Calculated properties

We ran PET-OMAD-S (machine-learned potential) on orthorhombic Ca2PN3 in Cmce, No. 64 and found that its unit cell volume is 593.4 Å³ and its number of atoms in the cell is 48.
When Mg2Rh2Zn3Pb in P63/mmc is calculated with r2SCAN, the unit cell volume (16 atoms) is 264.0 Å³ and the volume per atom is 16.50 Å³.
We ran PBE on orthorhombic Al2NiMgYLi in Cmcm, No. 63 and found that its unit cell volume (24 atoms) is 460.8 Å³.
We ran r2SCAN+U on SrV6O11 in Ama2 and found that its unit cell volume (Z = 4) is 763.9 Å³.
We ran r2SCAN on cubic CmB6 in Pm-3m, No. 221 and found that its unit cell volume is 69.37 Å³ and its number of atoms in the cell is 7.
We ran PBEsol on TiCoRhSi in Cmmm and found that its unit cell volume is 397.8 Å³ and its number of formula units Z is 8.
We ran PBEsol on trigonal LaCaCsCl6 in P312, No. 149 and found that its unit cell volume is 334.3 Å³ and its number of atoms in the cell is 9.
When cubic Fe in Fm-3m, No. 225 is calculated with MEAM (force field), the unit cell volume (4 atoms) is 47.09 Å³.
When Ba2Sr2O3 in Cmm2 is calculated with r2SCAN, the unit cell volume (14 atoms) is 407.5 Å³.
We ran r2SCAN on La4Os6O19 in I23 and found that its unit cell volume is 740.7 Å³, its number of atoms in the cell is 58 and its volume per atom is 12.77 Å³.
When monoclinic Ga2InAlAs4 in Pm, No. 6 is calculated with PBE, the unit cell volume is 200.3 Å³, the number of formula units Z is 1 and the volume per atom is 25.04 Å³.
We ran r2SCAN+rVV10 on trigonal LiCsGeF6 in P312, No. 149 and found that its unit cell volume is 146.5 Å³ and its number of atoms in the cell is 9.
We ran PBEsol+D3(BJ) on rhombohedral CsSbCl6 in R-3, No. 148 and found that its unit cell volume (hexagonal axes, 24 atoms) is 652.0 Å³ and its volume per atom is 27.17 Å³.
We ran r2SCAN on trigonal PtRhCaO6 in P312, No. 149 and found that its unit cell volume (9 atoms) is 114.9 Å³.
We ran HSE06 on rhombohedral Sr6ScGaB6O18 in R-3, No. 148 and found that its unit cell volume (hexagonal axes) is 1147 Å³, its number of formula units Z is 3 and its volume per atom is 11.95 Å³.
We ran r2SCAN on tetragonal AlLi3As2 in I-42d, No. 122 and found that its unit cell volume (24 atoms) is 425.5 Å³.
We ran r2SCAN on monoclinic Sc6GeAs2Se3 in C2/m, No. 12 and found that its unit cell volume (Z = 2) is 494.6 Å³ and its volume per atom is 20.61 Å³.
When orthorhombic In2Sr2Se5 in Ima2, No. 46 is calculated with r2SCAN, the unit cell volume is 1074 Å³ and the number of formula units Z is 4.
When GeF4 in C2/c is calculated with HSE06+D3(BJ), the unit cell volume (Z = 4) is 310.0 Å³.
We ran r2SCAN on monoclinic TcReHf4Ba6O18 in P2/m, No. 10 and found that its unit cell volume (30 atoms) is 423.0 Å³ and its volume per atom is 14.10 Å³.
We ran PBEsol on monoclinic Ge11Si3 in Cm, No. 8 and found that its unit cell volume is 619.6 Å³ and its number of atoms in the cell is 28.
We ran HSE06 on orthorhombic Al8RhCuNi4 in Cmmm, No. 65 and found that its unit cell volume is 385.6 Å³ and its number of atoms in the cell is 28.
When hexagonal PtCaO3 in P63mc, No. 186 is calculated with PET-OMAD-S (machine-learned potential), the unit cell volume (Z = 2) is 141.6 Å³ and the volume per atom is 14.16 Å³.
We ran PBEsol on monoclinic SnGe2S3 in Cm, No. 8 and found that its unit cell volume (12 atoms) is 251.2 Å³ and its volume per atom is 20.93 Å³.